According to r²SCAN with HSE06 band edges, a sulfur-on-phosphorus substitution in CdP₄ (P2₁/c, No. 14) (site 4e at 0.26 0.21 0.75) (remark: further charges may be stable) has a transition level above valence band (+1/-1) of 0.65 eV and a transition level below conduction band (+1/-1) of 0.38 eV.
According to HSE06, interstitial hafnium in Hf₃GeO₈ (P4̄3m, No. 215) has a transition level above valence band (-2/-3) of 5.90 eV and a transition level below conduction band (-2/-3) of 0.21 eV.
According to DD-RSH-CAM, a chlorine-on-oxygen substitution in LaSb₅O₁₂ (R3̄m, No. 166) (site 18h at 0.13 0.87 0.72) has a transition level above valence band (+1/-1) of 4.26 eV and a transition level below conduction band (+1/-1) of 1.53 eV.
According to HSE06, F on Te's site in BaYCuTe3 (Cmcm) (site 8f at 0 0.36 0.56) has a transition level above valence band (+1/0) of 1.13 eV and a transition level below conduction band (+1/0) of 0.03 eV.
At the HSE06 level, a chlorine-on-sulfur substitution in KTbS₂ (R3̄m, No. 166) (remark: 4f levels left out) shows a transition level above valence band (+1/0) of 3.13 eV and a transition level below conduction band (+1/0) of 0.06 eV.
According to HSE06, a magnesium-on-lanthanum substitution in La₄Si₂O₇S₃ (I4₁/amd, No. 141) (site 16h at 0 0.01 0.34) has a transition level above valence band (+1/-1) of 1.02 eV and a transition level below conduction band (+1/-1) of 2.72 eV.
According to r²SCAN with HSE06 band edges, a vacant oxygen site in Sr₆YAl(BO₃)₆ (R3̄, No. 148) (site 18f at 0.01 0.26 0.2) has a transition level above valence band (+2/0) of 3.77 eV, a transition level below conduction band (+2/0) of 3.05 eV, a transition level above valence band (0/-1) of 5.97 eV, a transition level below conduction band (0/-1) of 0.85 eV, a transition level above valence band (-1/-2) of 6.35 eV and a transition level below conduction band (-1/-2) of 0.47 eV.
At the r²SCAN+rVV10 with HSE06 band edges level, an indium-on-cadmium substitution in Cd₄ZnSe₅ (R3m, No. 160) (site 3a at 0 0 0.4) shows a transition level above valence band (+1/0) of 1.55 eV and a transition level below conduction band (+1/0) of 0.02 eV.